With r²SCAN, we obtain for Ni2MnS3 (#193) a volumetric mass density of 4.96 g/cm³ and a crystal binding energy relative to isolated atoms of 4.23 eV atom⁻¹.